{"compound": "orthorhombic Sn2GaPd8", "space_group": "Immm", "method": "DFT (r2SCAN)", "σ_abs/V for a small spherical nanoparticle in water at λ = 400–700 nm [μm²/μm³]": 23, "σ_abs/V for a small spherical nanoparticle in water at λ = 700–1350 nm [μm²/μm³]": 5.4}
{"compound": "tetragonal MoFr2OCl5", "space_group": "I4mm", "method": "BEEF-vdW", "remark": "doubtful: it includes the strain energy of another functional's geometry", "E_f [eV atom⁻¹]": -1.73}